Calculated properties

| Formula | Space group | Functional | Result |
|---|---|---|---|
| Rb3CuI2 | Immm | LDA+U | cell volume 514.2 Å³; number of atoms in the cell 12 |
| AuCuIn₂ | P3m1 | DFT-PBEsol | conventional cell volume 77.63 Å³; number of formula units Z 1 |